Simulation summary

[r2SCAN] VFe4Ir [F-43m]: energy above the convex hull = 133 meV per atom, atomization energy per atom = 5.15 eV/atom, DOS(E_F) = 1.08 per eV per atom, band value of the electronic specific heat coefficient = 15.30 mJ/(mol K²), theoretical density = 10.28 g cm⁻³, formation energy per atom including spin-orbit coupling = -0.079 eV/atom
[r2SCAN] ordered Mg0.625Zn0.375 [C2/m, monoclinic]: energy above the convex hull = 45 meV per atom, atomization energy per atom = 1.67 eV/atom, DOS(E_F) = 0.34 per eV per atom, band value of the electronic specific heat coefficient = 0.80 mJ/(mol K²), theoretical density = 3.48 g cm⁻³
[r2SCAN+rVV10] Ta2VSe4S2 [R3m, rhombohedral]: energy above the convex hull = 99 meV per atom, atomization energy per atom = 5.22 eV/atom, DOS(E_F) = 0.34 per eV per atom, band value of the electronic specific heat coefficient = 7.11 mJ/(mol K²), theoretical density = 7.02 g cm⁻³, formation energy per atom including spin-orbit coupling = -0.938 eV/atom
[r2SCAN] BiNiSe [P213, cubic]: energy above the convex hull = 15 meV per atom, atomization energy per atom = 3.40 eV/atom, DOS(E_F) = 0.50 per eV per atom, band value of the electronic specific heat coefficient = 3.51 mJ/(mol K²), theoretical density = 9.57 g cm⁻³, formation energy per atom including spin-orbit coupling = -0.215 eV/atom
[r2SCAN] Pd3Sb [I4/mmm, tetragonal]: energy above the convex hull = 46 meV per atom, atomization energy per atom = 4.09 eV/atom, DOS(E_F) = 0.26 per eV per atom, band value of the electronic specific heat coefficient = 2.40 mJ/(mol K²), theoretical density = 11.26 g cm⁻³, formation energy per atom including spin-orbit coupling = -0.373 eV/atom
[r2SCAN] SrLa2Ru [R3m]: energy above the convex hull = 56 meV per atom, atomization energy per atom = 4.17 eV/atom, DOS(E_F) = 0.50 per eV per atom, band value of the electronic specific heat coefficient = 4.76 mJ/(mol K²), theoretical density = 5.08 g cm⁻³
[r2SCAN] LaScPt2Zn2 [P-3m1, trigonal]: energy above the convex hull = 35 meV per atom, atomization energy per atom = 4.67 eV/atom, DOS(E_F) = 0.84 per eV per atom, band value of the electronic specific heat coefficient = 11.82 mJ/(mol K²), theoretical density = 9.91 g cm⁻³, formation energy per atom including spin-orbit coupling = -0.946 eV/atom
[r2SCAN] Ta2MoRh [Fm-3m, cubic]: energy above the convex hull = 57 meV per atom, atomization energy per atom = 7.08 eV/atom, DOS(E_F) = 0.81 per eV per atom, band value of the electronic specific heat coefficient = 7.64 mJ/(mol K²), theoretical density = 14.37 g cm⁻³, formation energy per atom including spin-orbit coupling = -0.343 eV/atom
[r2SCAN] YbMgTl2 [Fm-3m, cubic]: energy above the convex hull = 0.0 meV per atom, atomization energy per atom = 2.33 eV/atom, DOS(E_F) = 0.29 per eV per atom, band value of the electronic specific heat coefficient = 2.72 mJ/(mol K²), theoretical density = 10 g cm⁻³, formation energy per atom including spin-orbit coupling = -0.391 eV/atom
[r2SCAN] Mn2WGe [Pmmm, orthorhombic]: energy above the convex hull = 199 meV per atom, atomization energy per atom = 4.51 eV/atom, DOS(E_F) = 0.49 per eV per atom, band value of the electronic specific heat coefficient = 4.56 mJ/(mol K²), theoretical density = 10.92 g cm⁻³, formation energy per atom including spin-orbit coupling = 0.069 eV/atom
[r2SCAN] Y3MgRuIr2Zn2 [Amm2, orthorhombic]: energy above the convex hull = 37 meV per atom, atomization energy per atom = 4.76 eV/atom, DOS(E_F) = 0.35 per eV per atom, band value of the electronic specific heat coefficient = 7.47 mJ/(mol K²), theoretical density = 8.67 g cm⁻³, formation energy per atom including spin-orbit coupling = -0.568 eV/atom
[r2SCAN] Y3MgNi2 [P4/mmm]: energy above the convex hull = 47 meV per atom, atomization energy per atom = 4.14 eV/atom, DOS(E_F) = 0.76 per eV per atom, band value of the electronic specific heat coefficient = 10.74 mJ/(mol K²), theoretical density = 5.10 g cm⁻³
[r2SCAN] ScCuAl [Imma, orthorhombic]: energy above the convex hull = 35 meV per atom, atomization energy per atom = 4.30 eV/atom, DOS(E_F) = 0.77 per eV per atom, band value of the electronic specific heat coefficient = 5.46 mJ/(mol K²), theoretical density = 4.64 g cm⁻³
[r2SCAN] V3Mn3Si2 [R32, rhombohedral]: energy above the convex hull = 33 meV per atom, atomization energy per atom = 4.54 eV/atom, DOS(E_F) = 0.65 per eV per atom, band value of the electronic specific heat coefficient = 12.24 mJ/(mol K²), theoretical density = 6.46 g cm⁻³
[r2SCAN] Zr4NiRu3 [Pmmm, orthorhombic]: energy above the convex hull = 50 meV per atom, atomization energy per atom = 6.39 eV/atom, DOS(E_F) = 0.36 per eV per atom, band value of the electronic specific heat coefficient = 6.80 mJ/(mol K²), theoretical density = 8.80 g cm⁻³
[r2SCAN] Cr2FeIrN [Pmm2, orthorhombic]: energy above the convex hull = 182 meV per atom, atomization energy per atom = 4.98 eV/atom, DOS(E_F) = 0.59 per eV per atom, band value of the electronic specific heat coefficient = 6.95 mJ/(mol K²), theoretical density = 10.36 g cm⁻³, formation energy per atom including spin-orbit coupling = -0.270 eV/atom
[r2SCAN] NbNiCuZn [F-43m]: energy above the convex hull = 44 meV per atom, atomization energy per atom = 4.25 eV/atom, DOS(E_F) = 0.35 per eV per atom, band value of the electronic specific heat coefficient = 3.28 mJ/(mol K²), theoretical density = 8.81 g cm⁻³
[r2SCAN+U] Ag7NiF12 [R-3, rhombohedral]: energy above the convex hull = 93 meV per atom, DOS(E_F) = 0.29 per eV per atom, band value of the electronic specific heat coefficient = 13.8 mJ/(mol K²), theoretical density = 4.25 g cm⁻³
[r2SCAN] Pt3Sn2Sb [Cmcm, orthorhombic]: energy above the convex hull = 1 meV per atom, atomization energy per atom = 4.90 eV/atom, DOS(E_F) = 0.39 per eV per atom, band value of the electronic specific heat coefficient = 5.52 mJ/(mol K²), theoretical density = 12.79 g cm⁻³, formation energy per atom including spin-orbit coupling = -0.516 eV/atom
[r2SCAN] Y4PdSe2S [P2/m]: energy above the convex hull = 33 meV per atom, atomization energy per atom = 5.36 eV/atom, DOS(E_F) = 0.49 per eV per atom, band value of the electronic specific heat coefficient = 9.20 mJ/(mol K²), theoretical density = 5.75 g cm⁻³
[r2SCAN] BaCaPdSi3 [Fmmm, orthorhombic]: energy above the convex hull = 40 meV per atom, atomization energy per atom = 4.35 eV/atom, DOS(E_F) = 0.39 per eV per atom, band value of the electronic specific heat coefficient = 5.46 mJ/(mol K²), theoretical density = 4.32 g cm⁻³
[r2SCAN] Er2CoSi2 [C2/m, monoclinic]: energy above the convex hull = 3 meV per atom, DOS(E_F) = 0.40 per eV per atom, band value of the electronic specific heat coefficient = 4.65 mJ/(mol K²), theoretical density = 8.20 g cm⁻³, non-4f contribution to the total magnetic moment = 0.38 μB per formula unit
[r2SCAN] Sc2AgAl [Fm-3m, cubic]: energy above the convex hull = 7 meV per atom, atomization energy per atom = 4.00 eV/atom, DOS(E_F) = 0.58 per eV per atom, band value of the electronic specific heat coefficient = 5.52 mJ/(mol K²), theoretical density = 4.67 g cm⁻³
[r2SCAN] Sc2Zn3In3 [P-6m2, hexagonal]: energy above the convex hull = 92 meV per atom, atomization energy per atom = 2.75 eV/atom, DOS(E_F) = 0.38 per eV per atom, band value of the electronic specific heat coefficient = 7.12 mJ/(mol K²), theoretical density = 6.71 g cm⁻³
[r2SCAN+rVV10] Sr2Ni2Ge [R-3m]: energy above the convex hull = 90 meV per atom, atomization energy per atom = 3.86 eV/atom, DOS(E_F) = 0.66 per eV per atom, band value of the electronic specific heat coefficient = 7.75 mJ/(mol K²), theoretical density = 4.64 g cm⁻³
[r2SCAN+rVV10] PdPtSb6 [C2/m, monoclinic]: energy above the convex hull = 68 meV per atom, atomization energy per atom = 3.68 eV/atom, DOS(E_F) = 0.59 per eV per atom, band value of the electronic specific heat coefficient = 11.12 mJ/(mol K²), theoretical density = 8.09 g cm⁻³, formation energy per atom including spin-orbit coupling = -0.253 eV/atom
[r2SCAN] Y2CTe [R-3m]: energy above the convex hull = 6 meV per atom, atomization energy per atom = 5.62 eV/atom, DOS(E_F) = 0.08 per eV per atom, band value of the electronic specific heat coefficient = 0.76 mJ/(mol K²), theoretical density = 5.88 g cm⁻³, formation energy per atom including spin-orbit coupling = -1.082 eV/atom
[r2SCAN] Y2ScSe3 [Immm, orthorhombic]: energy above the convex hull = 26 meV per atom, atomization energy per atom = 5.23 eV/atom, DOS(E_F) = 0.53 per eV per atom, band value of the electronic specific heat coefficient = 7.50 mJ/(mol K²), theoretical density = 5.59 g cm⁻³
[r2SCAN] LiPt4CdP [P4/mmm, tetragonal]: energy above the convex hull = 53 meV per atom, atomization energy per atom = 4.62 eV/atom, DOS(E_F) = 0.27 per eV per atom, band value of the electronic specific heat coefficient = 4.48 mJ/(mol K²), theoretical density = 14.35 g cm⁻³, formation energy per atom including spin-orbit coupling = -0.480 eV/atom
[r2SCAN] CaLaRh2 [P4/mmm, tetragonal]: energy above the convex hull = 75 meV per atom, atomization energy per atom = 4.76 eV/atom, DOS(E_F) = 0.33 per eV per atom, band value of the electronic specific heat coefficient = 3.16 mJ/(mol K²), theoretical density = 7.59 g cm⁻³
[r2SCAN] MgInGa2 [Pmmn, orthorhombic]: energy above the convex hull = 109 meV per atom, atomization energy per atom = 2.45 eV/atom, DOS(E_F) = 0.38 per eV per atom, band value of the electronic specific heat coefficient = 3.56 mJ/(mol K²), theoretical density = 5.66 g cm⁻³
[r2SCAN+rVV10] KAcAu2As2 [P-3m1, trigonal]: energy above the convex hull = 0.0 meV per atom, atomization energy per atom = 3.97 eV/atom, DOS(E_F) = 0.05 per eV per atom, band value of the electronic specific heat coefficient = 0.72 mJ/(mol K²), theoretical density = 8.62 g cm⁻³, formation energy per atom including spin-orbit coupling = -0.888 eV/atom